Simulation summary

When Ag₃Cu₄ (#69) is calculated with MACE-MPA-0 (machine-learned potential), the unit cell volume is 410.2 Å³ and the number of atoms in the cell is 28.

When InGaSb2 (P4/mmm) is calculated with PET-OMat-S (machine-learned potential), the unit cell volume (4 atoms) is 106.9 Å³.